Simulation summary

Compound  Space group  System  Theory  Remark  Result
calcium hafnate  R3̄c  electrons  r²SCAN + spin-orbit coupling  -  maximum power factor per unit relaxation time (PF/τ) at room temperature 6.4 ×10¹⁰ W/(m K² s); maximum power factor per unit relaxation time (PF/τ) at 600 K 25 ×10¹⁰ W/(m K² s); maximum power factor per unit relaxation time (PF/τ) at 900 K 50 ×10¹⁰ W/(m K² s)
Ge3Te2Se  P3m1  electrons  HSE06 + spin-orbit coupling  -  maximum power factor per unit relaxation time (PF/τ) at 600 K 120 ×10¹⁰ W/(m K² s)
PdNi₃Ti₂HfAs₄  Pm  electrons  r²SCAN + spin-orbit coupling  The undoped crystal's own electrons and holes change the coefficient by 10 μV/K or more up to 10²¹ per cm³ at 300 K, up to 10²¹ at 600 K and up to 10²¹ at 900 K, and the second set's often at heavier doping and lower temperature too. Those values hang on the overlap, and on giving electrons and holes the same relaxation time. r2SCAN can close a real gap. HSE06 gives these bands no gap  maximum power factor per unit relaxation time (PF/τ) at room temperature 9.1 ×10¹⁰ W/(m K² s); maximum power factor per unit relaxation time (PF/τ) at 600 K 8.5 ×10¹⁰ W/(m K² s); maximum power factor per unit relaxation time (PF/τ) at 900 K 3.6 ×10¹⁰ W/(m K² s)
BaZrSi3O9  P-6c2  holes  r²SCAN + spin-orbit coupling  -  maximum power factor per unit relaxation time (PF/τ) at room temperature 12 ×10¹⁰ W/(m K² s); maximum power factor per unit relaxation time (PF/τ) at 600 K 24 ×10¹⁰ W/(m K² s); maximum power factor per unit relaxation time (PF/τ) at 900 K 27 ×10¹⁰ W/(m K² s)
Nb₂CaO₄  Pbcm  electrons  r²SCAN + spin-orbit coupling  -  maximum power factor per unit relaxation time (PF/τ) at room temperature 15 ×10¹⁰ W/(m K² s); maximum power factor per unit relaxation time (PF/τ) at 600 K 30 ×10¹⁰ W/(m K² s); maximum power factor per unit relaxation time (PF/τ) at 900 K 43 ×10¹⁰ W/(m K² s)
strontium hexafluorogermanate  R3̄  holes  HSE06 + spin-orbit coupling  The holes are so heavy that they may hop rather than move in bands, which the calculation assumes  maximum power factor per unit relaxation time (PF/τ) at room temperature 10 ×10¹⁰ W/(m K² s); maximum power factor per unit relaxation time (PF/τ) at 600 K 8.9 ×10¹⁰ W/(m K² s); maximum power factor per unit relaxation time (PF/τ) at 900 K 7.7 ×10¹⁰ W/(m K² s)
lithium tetrabromogallate  P2₁/c  holes  HSE06 + spin-orbit coupling  -  maximum power factor per unit relaxation time (PF/τ) at room temperature 6.1 ×10¹⁰ W/(m K² s); maximum power factor per unit relaxation time (PF/τ) at 600 K 11 ×10¹⁰ W/(m K² s); maximum power factor per unit relaxation time (PF/τ) at 900 K 12 ×10¹⁰ W/(m K² s)
strontium pyroniobate  Cmc2₁  holes  r²SCAN + spin-orbit coupling  -  maximum power factor per unit relaxation time (PF/τ) at room temperature 11 ×10¹⁰ W/(m K² s); maximum power factor per unit relaxation time (PF/τ) at 600 K 20 ×10¹⁰ W/(m K² s); maximum power factor per unit relaxation time (PF/τ) at 900 K 28 ×10¹⁰ W/(m K² s)
AuGeP  C2  electrons  HSE06 + spin-orbit coupling  -  maximum power factor per unit relaxation time (PF/τ) for Seebeck magnitudes ≥ 100 μV/K at room temperature 5.3 ×10¹⁰ W/(m K² s); maximum power factor per unit relaxation time (PF/τ) for Seebeck magnitudes ≥ 100 μV/K at 600 K 45 ×10¹⁰ W/(m K² s)
niobium trisulfide-I  P1̄  electrons  r²SCAN + spin-orbit coupling  The undoped crystal's own electrons and holes change the coefficient by 10 μV/K or more up to 10¹⁹ per cm³ at 600 K and up to 10²⁰ at 900 K, and the second set's often at heavier doping and lower temperature too. Those values hang on the gap, and on giving electrons and holes the same relaxation time. r2SCAN usually makes a gap too narrow. HSE06 gives these bands a gap of 1.09 eV  maximum power factor per unit relaxation time (PF/τ) at room temperature 9.0 ×10¹⁰ W/(m K² s); maximum power factor per unit relaxation time (PF/τ) at 600 K 27 ×10¹⁰ W/(m K² s); maximum power factor per unit relaxation time (PF/τ) at 900 K 51 ×10¹⁰ W/(m K² s)
PtAu2F6  P21/c  electrons  HSE06 + spin-orbit coupling  -  maximum power factor per unit relaxation time (PF/τ) at room temperature 13 ×10¹⁰ W/(m K² s); maximum power factor per unit relaxation time (PF/τ) at 600 K 28 ×10¹⁰ W/(m K² s); maximum power factor per unit relaxation time (PF/τ) at 900 K 38 ×10¹⁰ W/(m K² s)
CaAgAsO4  Cmcm  electrons  HSE06 + spin-orbit coupling  -  maximum power factor per unit relaxation time (PF/τ) at room temperature 2.6 ×10¹⁰ W/(m K² s); maximum power factor per unit relaxation time (PF/τ) at 600 K 7.3 ×10¹⁰ W/(m K² s); maximum power factor per unit relaxation time (PF/τ) at 900 K 13 ×10¹⁰ W/(m K² s)
BaCa2P2  P-3m1  holes  r²SCAN + spin-orbit coupling  -  maximum power factor per unit relaxation time (PF/τ) at room temperature 31 ×10¹⁰ W/(m K² s); maximum power factor per unit relaxation time (PF/τ) at 600 K 36 ×10¹⁰ W/(m K² s); maximum power factor per unit relaxation time (PF/τ) at 900 K 36 ×10¹⁰ W/(m K² s)
BiCa₂Ba₂PO  I4mm  electrons  HSE06 + spin-orbit coupling  -  maximum power factor per unit relaxation time (PF/τ) at room temperature 2.7 ×10¹⁰ W/(m K² s); maximum power factor per unit relaxation time (PF/τ) at 600 K 7.2 ×10¹⁰ W/(m K² s); maximum power factor per unit relaxation time (PF/τ) at 900 K 12 ×10¹⁰ W/(m K² s)
Ge₃TeSe₂  P3m1  holes  HSE06 + spin-orbit coupling  -  maximum power factor per unit relaxation time (PF/τ) for Seebeck magnitudes ≥ 100 μV/K at room temperature 9.5 ×10¹⁰ W/(m K² s); maximum power factor per unit relaxation time (PF/τ) for Seebeck magnitudes ≥ 100 μV/K at 600 K 42 ×10¹⁰ W/(m K² s)
In₄HgAs₄Se  R3m  electrons  HSE06 + spin-orbit coupling  -  maximum power factor per unit relaxation time (PF/τ) for Seebeck magnitudes ≥ 100 μV/K at 900 K 3.2 ×10¹⁰ W/(m K² s)